AgI4La in C2/m by r2SCAN+rVV10 => energy above the convex hull 70 meV per atom, atomization energy per atom 3.40 eV/atom, volumetric mass density 5.28 g/cm^3, DFT+SOC formation energy -1.187 eV/atom
indium sesquiselenide in P-3m1, conduction electrons by r2SCAN+SOC (remark: The undoped crystal's own electrons and holes change the coefficient by 10 μV/K or more up to 10¹⁸ per cm³ at 300 K, up to 10¹⁹ at 600 K and up to 10²⁰ at 900 K, and the second set's often at heavier doping and lower temperature too. Those values hang on the gap, and on giving electrons and holes the same relaxation time. r2SCAN usually makes a gap too narrow. HSE06 gives these bands a gap of 0.60 eV) => Seebeck coefficient S at T = 900 K and doping concentration 1e+18 cm⁻³ -93 μV K⁻¹, Seebeck coefficient S at T = 900 K and doping concentration 1e+19 cm⁻³ -112 μV K⁻¹, Seebeck coefficient S at T = 900 K and doping concentration 1e+20 cm⁻³ -159 μV K⁻¹, Seebeck coefficient S at T = 900 K and doping concentration 1e+21 cm⁻³ -60 μV K⁻¹